Simulation summary

monoclinic Tl<sub>2</sub>MgPu<sub>3</sub>O<sub>12</sub> (C2/m, monoclinic) by DFT-r2SCAN -> total spin moment 0.00 μB/formula unit
rhombohedral Sr<sub>3</sub>SnS<sub>4</sub> (R3m, rhombohedral) by DFT-r2SCAN -> total spin moment 0.00 μB/formula unit